Computed values

| compound | space group | functional | DOS at the Fermi level [per eV per atom] |
|---|---|---|---|
| G-phase Co₁₆Hf₆Ge₇ | - | r2SCAN | 0.38 |
| Ni₄ScB | P6/mmm | r2SCAN | 0.42 |
| Zn₄AuCu₄ | I4/mmm | r2SCAN | 0.28 |
| Ir₃Ru₃Nb₂ | Pmmm | r2SCAN | 0.80 |
| Hg₂RhMg₂ | I4/mmm | r2SCAN | 0.33 |
| Mg2InAl | Pmmm | r2SCAN | 0.36 |
| CoWY₂Si₂C | Cm | r2SCAN | 0.59 |
| Co₂KAs₂ | I4/mmm | r2SCAN | 0.36 |
| Mo₃V₆Nb | P2₁/m | r2SCAN | 0.99 |
| Mg3PdPt2Ga3 | P-62m | r2SCAN | 0.31 |
| Au₃Pt₂Ba₈ | C2/m | r2SCAN | 0.72 |
| ZnRh₂Sc₄ | R3̄m | r2SCAN | 0.69 |
| GaIrMg | I4mm | r2SCAN | 0.33 |
| Sc2CSb | P63/mmc | r2SCAN | 0.27 |
| PtMgP | Pmc2₁ | r2SCAN | 0.17 |
| Sn₆V₆Y | P6/mmm | r2SCAN | 0.31 |
| Zn₈Sc₃Y | P3m1 | r2SCAN | 0.71 |
| InZn₂Pd₄Zr | P4/mmm | r2SCAN | 0.42 |
| YMnPd6 | P4/mmm | r2SCAN | 0.75 |
| Cr₂MnSbO₈ | Cmmm | r2SCAN+U | 0.17 |
| Sn₄Mg₃ | R3̄m | r2SCAN | 0.42 |
| AlCo₂Mg₂ | Immm | r2SCAN | 0.41 |
| Bi₃Ho₅ | Pnma | r2SCAN+rVV10 | 0.66 |
| Au₄Ca₃Sb₂ | C2/m | r2SCAN | 0.23 |
| Sc₄CN | P2/m | r2SCAN | 0.63 |
| Bi₂RhHo₆ | P6̄2m | r2SCAN+rVV10 | 0.47 |
| AuPd₉Nb₂ | P4/mmm | r2SCAN | 0.26 |
| InPt₄Tb | F4̄3m | r2SCAN | 0.57 |
| ZrLaTe₃ | C2/m | r2SCAN+rVV10 | 0.26 |
| ZnZrSc₂ | P4/mmm | r2SCAN | 0.92 |
| Ir₃Hf₅ | P6₃/mcm | r2SCAN | 0.87 |
| AgNiAuO4 | Imma | r2SCAN+U | 0.38 |